r2SCAN+rVV10 gives Cs2LiCmCl6 (Fm-3m) a highest NQR line (Cl) of 3.65 MHz.

r2SCAN+U gives Ra2NiNpO6 (Fm-3m) a highest NQR line (O) of 0.897 MHz.